Simulation summary

Calculations on amorphous Si-Sr-O-N (cation ratio Si:Sr = 91:9, N/(N+O) = 0.6) with r2SCAN+rVV10 (remark: a learned potential made the glass) yield a vibrational entropy at 300 K of 1.49 k_B per atom and a zero-point energy of 105 meV/atom.
With r²SCAN, we obtain for amorphous Co65Nb20Hf10Si5 (remark: a learned potential made the glass) a vibrational entropy at 300 K of 3.84 k_B per atom and a zero-point energy of 33.7 meV/atom.
Calculations on amorphous In-Sn-O (cation ratio In:Sn = 66:34) with r2SCAN+rVV10 (remark: a learned potential made the glass) yield a vibrational entropy at 300 K of 2.60 k_B per atom and a zero-point energy of 63.1 meV/atom.
Calculations on amorphous In46Al35Sn11Zn8 oxide with r2SCAN+rVV10 (remark: a learned potential made the glass) yield a vibrational entropy at 300 K of 2.31 k_B per atom and a zero-point energy of 71.7 meV/atom.
Calculations on amorphous In–Ge–Sb–Se (16 at.% In, 25 at.% Ge, 11 at.% Sb and 48 at.% Se) with r2SCAN+rVV10 (remark: a learned potential made the glass) yield a vibrational entropy at 300 K of 5.09 k_B per atom and a zero-point energy of 23.7 meV/atom.
Calculations on amorphous SiN (atomic ratio Si:N = 66:34, mass density 2.551 g cm⁻³) with r2SCAN+rVV10 (remark: a learned potential made the glass) yield a vibrational entropy at 300 K of 1.74 k_B per atom and a zero-point energy of 86.7 meV/atom.
Calculations on Fe–W–B glass (78 at.% Fe, 10 at.% W and 12 at.% B) with r²SCAN (remark: a learned potential made the glass) yield a vibrational entropy at 300 K of 3.30 k_B per atom and a zero-point energy of 43.5 meV/atom.
Calculations on amorphous Sn–Ge–Te (8 at.% Sn, 39 at.% Ge and 53 at.% Te) with r2SCAN+rVV10 (remark: a learned potential made the glass) yield a vibrational entropy at 300 K of 5.60 k_B per atom and a zero-point energy of 20.1 meV/atom.
With r2SCAN+rVV10, we obtain for amorphous ZnSnWOx (Zn:Sn:W = 53:34:13) (remark: a learned potential made the glass) a vibrational entropy at 300 K of 2.61 k_B per atom and a zero-point energy of 65.2 meV/atom.
With r²SCAN, we obtain for amorphous Mo62B38 (remark: a learned potential made the glass) a vibrational entropy at 300 K of 2.69 k_B per atom and a zero-point energy of 59.0 meV/atom.
With r2SCAN+rVV10, we obtain for amorphous Si66Al34 oxynitride with 45% N (remark: a learned potential made the glass) a vibrational entropy at 300 K of 1.43 k_B per atom and a zero-point energy of 103 meV/atom.
Calculations on amorphous Al95La5 oxynitride with 50% N with r2SCAN+rVV10 (remark: a learned potential made the glass) yield a vibrational entropy at 300 K of 1.55 k_B per atom and a zero-point energy of 91.1 meV/atom.